orthorhombic lutetium molybdate
functional: r2SCAN meta-GGA
energy separation ΔE to the next valence band: 0.00 eV

C20H15NO3 (P-1)
functional: r²SCAN+rVV10
energy separation ΔE to the next valence band: 0.17 eV